First-principles data

AlF₂H₄Lu [I4/mmm, No. 139] was studied in SevenNet-0 (machine-learned potential) (remark: doubtful: the cell and its end members may not have kept one structure), where its mixing energy relative to LuAlF₆ and LuAlH₆ in the Fm-3m structure equals 77.94 meV/atom.